First-principles data

- OsIn3Na3O8 (R-3m, No. 166): DFT (r2SCAN) energy above the hull (EAH) 63 meV/atom, cohesive energy of the solid 4.42 eV atom⁻¹, crystallographic density Dx 6.21 g cm⁻³, E_form (SOC) -1.676 eV atom⁻¹
- Li2NaICl6 (P1, No. 1): r²SCAN+rVV10 energy above the hull (EAH) 76 meV/atom, cohesive energy of the solid 2.72 eV atom⁻¹, crystallographic density Dx 2.47 g cm⁻³, E_form (SOC) -1.347 eV atom⁻¹
- wurtzite zinc telluride: r²SCAN+rVV10 energy above the hull (EAH) 6 meV/atom, cohesive energy of the solid 2.62 eV atom⁻¹, crystallographic density Dx 5.70 g cm⁻³, E_form (SOC) -0.519 eV atom⁻¹; vs expt.: ZnTe (F-43m): density 5.64 g/cm³ (300 K); ZnTe (ZnS type, F-43m): cohesive energy 109 kcal/mol (atomization enthalpy at 298 K, thermochemical cycle); ZnTe (zincblende (B3), F-43m): formation enthalpy -0.624 eV/atom (298 K)
- Rb2Na2ThS4 (C2/m): r²SCAN+rVV10 energy above the hull (EAH) 59 meV/atom, cohesive energy of the solid 4.18 eV atom⁻¹, crystallographic density Dx 3.82 g cm⁻³, E_form (SOC) -1.672 eV atom⁻¹
- RhAs2O6 (C2/m): DFT (r2SCAN) energy above the hull (EAH) 62 meV/atom, cohesive energy of the solid 4.23 eV atom⁻¹, crystallographic density Dx 6.25 g cm⁻³
- SnRbP2S7 (C2, No. 5): r²SCAN+rVV10 energy above the hull (EAH) 45 meV/atom, cohesive energy of the solid 3.54 eV atom⁻¹, crystallographic density Dx 2.90 g cm⁻³, E_form (SOC) -0.549 eV atom⁻¹
- OsMnLiO6 (C2, No. 5): DFT (r2SCAN) energy above the hull (EAH) 136 meV/atom, cohesive energy of the solid 4.82 eV atom⁻¹, crystallographic density Dx 5.51 g cm⁻³, E_form (SOC) -1.488 eV atom⁻¹
- Bi6MnSe10 (R-3m): r²SCAN+rVV10 energy above the hull (EAH) 8 meV/atom, cohesive energy of the solid 3.18 eV atom⁻¹, crystallographic density Dx 7.34 g cm⁻³
- sodium monophosphide (NaP) (P2_12_12_1, No. 19): DFT (r2SCAN) energy above the hull (EAH) 0.0 meV/atom, cohesive energy of the solid 2.74 eV atom⁻¹, crystallographic density Dx 2.11 g cm⁻³
- InBa2TlO5 (Ima2, No. 46): DFT (r2SCAN) energy above the hull (EAH) 0.0 meV/atom, cohesive energy of the solid 4.59 eV atom⁻¹, crystallographic density Dx 7.19 g cm⁻³, E_form (SOC) -2.058 eV atom⁻¹
- C14H12N2NiO4 (P2_1/c, No. 14): r²SCAN+rVV10 energy above the hull (EAH) 288 meV/atom, cohesive energy of the solid 5.08 eV atom⁻¹, crystallographic density Dx 1.81 g cm⁻³
- C6H18ClN3O7S (P31c, No. 159): r²SCAN+rVV10 energy above the hull (EAH) 119 meV/atom, cohesive energy of the solid 4.18 eV atom⁻¹, crystallographic density Dx 1.84 g cm⁻³